Calculated properties

[r²SCAN with HSE06's shift] amorphous Ge20In20Sb15Se45 (remark: a learned potential made the glass): RI at 1550 nm = 4.086
[r²SCAN with HSE06's shift] tin-antimony-tellurium glass (10 at.% Sn, 14 at.% Sb and 76 at.% Te) (remark: a learned potential made the glass): RI at 1550 nm = 5.004
[r²SCAN with HSE06's shift] germanium-antimony-tellurium glass (8 at.% Ge, 36 at.% Sb and 56 at.% Te) (remark: a learned potential made the glass): RI at 1550 nm = 5.142
[r²SCAN with HSE06's shift] germanium-phosphorus-tellurium-selenium glass (10 at.% Ge, 5 at.% P, 7 at.% Te and 78 at.% Se) (remark: a learned potential made the glass): RI at 1550 nm = 2.734
[r²SCAN with HSE06's shift] Sb₆TeS₃ glass (remark: a learned potential made the glass): RI at 1550 nm = 4.570
[r²SCAN with HSE06's shift] indium-phosphorus-tellurium glass (16 at.% In, 12 at.% P and 72 at.% Te) (remark: a learned potential made the glass): RI at 1550 nm = 4.316
[r²SCAN with HSE06's shift] germanium-selenium glass (5 at.% Ge and 95 at.% Se) (remark: a learned potential made the glass): RI at 1550 nm = 2.599
[r²SCAN with HSE06's shift] germanium-phosphorus-selenium glass (21 at.% Ge, 9 at.% P and 70 at.% Se) (remark: a learned potential made the glass): RI at 1550 nm = 2.460